{"compound": "BiMg2CaAs", "space_group": "P3m1", "system": "at 300 K", "method": "r2SCAN+rVV10", "median free path (heat carriers) [nm]": 47, "median speed (heat carriers) [km/s]": 2.1, "median lifetime (heat carriers) [ps]": 23}
{"compound": "MoNi2O5", "space_group": "P-1", "method": "r2SCAN+U", "density [g/cm³]": 5.62, "energy above competing phases [meV/atom]": 110}